[HSE06] Hf4GaAlN2 (space group P-6m2, no. 187): unit cell volume = 124.4 Å³, number of formula units Z = 1
[MS2] zinc-blende aluminium arsenide (space group F-43m, no. 216): unit cell volume = 183.7 Å³, number of atoms in the cell = 8, volume per atom = 22.96 Å³
[SevenNet-l3i5 (machine-learned potential)] Fe4Pd3Ni (space group I4/mmm, no. 139): cell volume V (16 atoms) = 214.0 Å³, volume per atom = 13.38 Å³
[PBEsol] FeGaGe (space group F-43m, no. 216): cell volume = 175.0 Å³, number of formula units Z = 4
[r²SCAN] AgCuMn2O4 (space group P-6m2, no. 187) (remark: not the ground state): unit-cell volume = 95.24 Å³, number of formula units Z = 1, volume per atom = 11.91 Å³
[GFN1-xTB (tight binding)] germanium carbide (space group P6_3/mmc, no. 194) (remark: doubtful: it relaxed to a cell whose proportions differ from the given one's by over 8%): conventional cell volume = 76.83 Å³, number of formula units Z = 2, volume per atom = 19.21 Å³
[r²SCAN] CuNiF4 (space group P21/c): unit cell volume (12 atoms) = 133.6 Å³, volume per atom = 11.13 Å³
[vdW-DF3-opt2] NaBaP3O9 (space group P2_12_12_1, no. 19): unit cell volume (Z = 4) = 779.0 Å³